formula & symmetry & method & result \\
\hline
Au$_{6}$NiBi & P4/mmm, tetragonal & GGA-PBEsol & volume of the conventional unit cell 141.1 Å³; number of formula units Z 1 \\
ThPbI5Br & Cc & r²SCAN & conventional cell volume 1441 Å³; number of formula units Z 4 \\
Ga4N3P & Amm2 & GFN1-xTB (tight binding) & unit-cell volume (Z = 2) 247.2 Å³ \\
CaTiN$_{2}$ & I-42d, tetragonal & r2SCAN+rVV10 & cell volume 225.8 Å³; number of formula units Z 4; volume per atom 14.11 Å³ \\
Hg6SSe5 & P3m1 & r²SCAN & cell volume V (12 atoms) 347.8 Å³ \\
Zr & Fm-3m & ADP (force field) & volume of the conventional unit cell 93.54 Å³; number of atoms in the cell 4 \\
ordered SrGa$_{1.5}$Al$_{0.5}$ & P-6m2, hexagonal & HISS & conventional cell volume (6 atoms) 158.2 Å³; volume per atom 26.37 Å³ \\
K2LiGaF6 & Fm-3m & PET-MAD-S 1.6 (machine-learned potential) & unit cell volume 498.1 Å³; number of formula units Z 4 \\
Ti$_{2}$TaWN$_{2}$ & P4mm, tetragonal & PET-MAD-S 1.6 (machine-learned potential) & cell volume 73.42 Å³; number of formula units Z 1; volume per atom 12.24 Å³ \\
Bi$_{2}$Ge$_{2}$S$_{5}$ & Pnma, orthorhombic & r²SCAN & volume of the unit cell (Z = 4) 877.7 Å³ \\
LaNi$_{2}$PbSi & I4mm, tetragonal & r²SCAN & cell volume V 191.7 Å³; number of atoms in the cell 10 \\
LaAsTe & Pnma, orthorhombic & rev-vdW-DF2 & unit cell volume (12 atoms) 339.6 Å³ \\